Calculated properties

[r²SCAN] hexagonal PaRuP in #187, 99Ru Mössbauer spectrum: isomer shift against Ru metal (Ru) = -0.14 mm/s, quadrupole coupling (Ru) = 1.73 mm/s, field gradient Vzz (Ru) = 22.3 ×10²¹ V/m², field gradient's asymmetry (Ru) = 0.00
[r²SCAN] orthorhombic ScRu in #74, 99Ru Mössbauer spectrum: isomer shift against Ru metal (Ru) = -0.08 mm/s, quadrupole coupling (Ru) = 0.26 mm/s, field gradient Vzz (Ru) = 3.33 ×10²¹ V/m², field gradient's asymmetry (Ru) = 0.35
[r²SCAN] Cs3RuF7 in P4/mbm, 99Ru Mössbauer spectrum: isomer shift against Ru metal (Ru) = -0.32 mm/s, quadrupole coupling (Ru) = 1.99 mm/s, field gradient Vzz (Ru) = 25.6 ×10²¹ V/m², field gradient's asymmetry (Ru) = 0.05
[r²SCAN] cubic MgRu2Sn in #225, 99Ru Mössbauer spectrum: isomer shift against Ru metal (Ru) = -0.65 mm/s, quadrupole coupling (Ru) = 0.00 mm/s
[r²SCAN] monoclinic Ca2GdRuO6 in #7, 99Ru Mössbauer spectrum: isomer shift against Ru metal (Ru) = 0.07 mm/s, quadrupole coupling (Ru) = -0.18 mm/s, field gradient Vzz (Ru) = -2.38 ×10²¹ V/m², field gradient's asymmetry (Ru) = 0.52